Simulation summary

According to r2SCAN meta-GGA, CsKTeO3 (space group P-3m1) has a unit-cell volume (12 atoms) of 271.4 Å³. According to DFT (PBEsol), Ga₂Ni₃Ti₃B (space group Amm2) has a unit-cell volume (Z = 2) of 227.3 Å³. According to DFT (PBEsol), Hf3SnO8 (space group C2/m) has a unit-cell volume (24 atoms) of 295.9 Å³. At the r²SCAN+rVV10 level, Al₄N₃P (space group R3m) shows a unit-cell volume (hexagonal axes) of 296.2 Å³, a number of formula units Z of 3 and a volume per atom of 12.34 Å³.